DFT-r2SCAN predicts that BiInSb2Te6 (space group Imm2) has a volume of the conventional unit cell of 648.9 Å³, a number of atoms in the cell of 20 and a volume per atom of 32.44 Å³.

DFT-PBEsol gives CeTe (space group Fm-3m) a volume of the conventional unit cell of 242.1 Å³, a number of formula units Z of 4 and a volume per atom of 30.26 Å³.